Computed values

Crystal; Space group; System; Functional; Remark; Result
NbO(PO4); Pna21; -; r2SCAN meta-GGA; signs depend on the cell's orientation; "electronic term of the EO tensor element r23 0.16 pm/V; electronic term of the EO tensor element r33 0.00 pm/V; electronic term of the EO tensor element r42 0.15 pm/V; electronic term of the EO tensor element r51 0.11 pm/V; electronic term of the EO tensor element r13 0.12 pm/V"
Fr2RbZnF6; Fm-3m; -; r2SCAN meta-GGA; -; "zinc site moment 0.27 μ_B; fluorine site moment 0.12 μ_B"
V₅Se₄; No. 87; nonmagnetic calculation; r2SCAN meta-GGA; -; "volumetric mass density 6.20 g/cc; E_coh 4.45 eV per atom; D(E_F) 0.452 per eV per atom"
NaSrAlH6; F-43m; +1.5% shear strain between [001] and [110]; r2SCAN+D4; -; "lowest zone-centre optic mode frequency (negative when imaginary) 83.95 1/cm; orientationally averaged electronic relative permittivity ε_r,∞ 3.590; polarization-averaged long-wavelength refractive index 1.895"
CuPtLaCa; No. 216; -; r2SCAN meta-GGA; -; Fermi-level density of states 0.64 per eV per atom
Hf2Se; P63/mmc; -; DFT (PBEsol); -; "electronic DOS in a window of about ±0.2 eV centered on the Fermi energy 0.387 states/eV per atom; orientationally averaged unscreened plasma frequency 2.466 eV; intraband plasma frequency ω_p (E ∥ ab) 2.796 eV; Drude plasma energy ħω_p along the c axis 1.615 eV; ρ_0λ averaged over transport directions 28.68 10⁻¹⁶ Ω m²; ρλ perpendicular to the c-axis 22.97 10⁻¹⁶ Ω m²"
CuPdScY; No. 38; -; r2SCAN meta-GGA; -; "absorptive part of the interband relative permittivity at 3 eV 8.2; absorptive part of the interband relative permittivity at 5 eV 6.9"
Cu2YGaS4; I-4; -; r2SCAN meta-GGA; -; lowest zone-centre optic mode frequency (negative when imaginary) 63.51 1/cm
VRuBaO₆; No. 149; -; r2SCAN meta-GGA; -; "Ba 5p orbital occupancy per atom 5.9; occupied Ba 5p band centre relative to the VBM -10.92 eV; Ru 4d orbital occupancy per atom 5.5; occupied Ru 4d band centre relative to the VBM -4.33 eV; V 3d orbital occupancy per atom 2.8; occupied V 3d band centre relative to the VBM -4.11 eV"
Pm-3m LaSn₃ (100) on Cmc2₁ Ag₂GeS₃ (100); -; -; r2SCAN+rVV10; this method failed a lab check: work of separation; work of separation W_sep 1.07 J/m^2
I-42d CuBSe₂ (110) on R-3 MgTiO₃ (10-14); -; -; r2SCAN+rVV10; -; "work of separation W_sep 0.893 J/m^2; minimum distance across the interface d_min 1.34 angstrom; interfacial dipole shift 0.450 eV"
Ga₄Sb₃As; No. 121; calculated at 600 K; r2SCAN+rVV10; -; "phonon thermal conductivity along the a axis 10 W/(m·K); κ_ph ∥ b 10 W/(m·K); c-axis lattice thermal conductivity 8.8 W/(m·K)"